{"compound": "Pd4Pt2In", "space_group": "C2/m", "method": "r²SCAN", "elastic constant (C11) [GPa]": 286, "elastic constant (C12) [GPa]": 174, "elastic constant (C13) [GPa]": 136, "elastic constant (C22) [GPa]": 243, "elastic constant (C23) [GPa]": 169, "elastic constant (C33) [GPa]": 262}